When RhAuZn2 in I4/mmm is calculated with r2SCAN, the formation energy relative to the convex hull is 33 meV per atom, the E_coh per atom is 3.32 eV/atom, the Fermi-level density of states is 0.22 per eV per atom, the unrenormalized Sommerfeld coefficient γ0 is 2.12 mJ/(mol K²), the density ρ is 12.52 g/cm3 and the formation enthalpy with spin-orbit coupling is -0.383 eV/atom.
We ran r2SCAN on LaCo₆Zn₆ in Immm and found that its formation energy relative to the convex hull is 66 meV per atom, its E_coh per atom is 3.28 eV/atom, its Fermi-level density of states is 0.36 per eV per atom, its unrenormalized Sommerfeld coefficient γ0 is 11.0 mJ/(mol K²) and its density ρ is 8.08 g/cm3.